Simulation summary

At the PBEsol level, Mo$_5$Ta [P-3m1, No. 164] shows an in-plane ρλ product of 7.416 10⁻¹⁶ Ω m², a ρ$_0$ × λ (∥ c) of 6.960 10⁻¹⁶ Ω m², a Voigt-Reuss-Hill Poisson ratio ν$_{VRH}$ of 0.309, a longitudinal sound velocity v$_l$ (polycrystalline) of 6.035 km/s, a v$_t$ (polycrystal) of 3.174 km/s and an elastic-constant Debye temperature T$_D$ of 422.3 K.
According to LDA (VWN), GaAg [R-3m, No. 166] has an in-plane ρλ product of 6.420 10⁻¹⁶ Ω m² and a ρ$_0$ × λ (∥ c) of 10.26 10⁻¹⁶ Ω m².